According to r²SCAN+rVV10, amorphous Ge31Te37Se32 (remark: a learned potential made the glass) has a phonon contribution to the entropy at room temperature of 5.27 k_B per atom and an E_ZPE of 24.1 meV per atom.
At the r2SCAN level, glassy Co-B-Al-Fe (24 at.% B, 20 at.% Al and 15 at.% Fe, balance Co) (remark: a learned potential made the glass) shows a phonon contribution to the entropy at room temperature of 2.71 k_B per atom and an E_ZPE of 55.5 meV per atom.
According to r²SCAN+rVV10, amorphous Zr66Si15Al10Ti9 oxide (remark: a learned potential made the glass) has a phonon contribution to the entropy at room temperature of 2.08 k_B per atom and an E_ZPE of 76.5 meV per atom.
According to r²SCAN+rVV10, B0.932N0.068:H glass (27 at.% H, 1.439 g/cm3) (remark: a learned potential made the glass) has a phonon contribution to the entropy at room temperature of 0.797 k_B per atom and an E_ZPE of 162 meV per atom.